First-principles data

Task: estimate the r2SCANh result for rhombohedral F3 Ge2 Li7 O6 (R-3).
Answer: unit cell volume (hexagonal axes, Z = 3) 441.2 Å³

Q: What does DFT-PBE give for orthorhombic Al1 Ga1 N3 Y1 (Imm2)?
A: The volume of the conventional unit cell is 134.6 Å³, the number of formula units Z is 2 and the volume per atom is 11.21 Å³.